BeP4Si2Zn (I-4, #82), Al_{Be} defect by r2SCAN with HSE06 band edges -> trap level E_t − E_v (+/0) 1.92 eV, trap depth E_c − E_t (+/0) 0.05 eV
Ta2Zn3Ge (P63/mmc) by r²SCAN -> reflectivity for light of wavelength 450 nm 49 %, reflectivity for light of wavelength 550 nm 54 %, reflectivity for light of wavelength 633 nm 54 %, reflectivity for light of wavelength 650 nm 54 %